* monoclinic C4H14Cl4N2Sn (P2_1/c, #14), tin-119 Mössbauer spectra: r2SCAN+rVV10 isomer shift against CaSnO3 or SnO2 (Sn) 0.71 mm/s, quadrupole splitting (Sn) 0.36 mm/s, field gradient Vzz (Sn) -3.87 ×10²¹ V/m², field gradient's asymmetry (Sn) 0.91
* monoclinic Na4P2S6 (C2/m, #12): HSE formation energy -0.94 eV/atom